Computed values

Q: What does r2SCAN give for Bi5O2S5 (space group C2/m)?
A: The conventional cell volume is 551.3 Å³, the number of formula units Z is 2 and the volume per atom is 22.97 Å³.

Q: What does PBEsol give for BaZn4Si3 (space group P4/mmm)?
A: The conventional cell volume (Z = 1) is 147.1 Å³.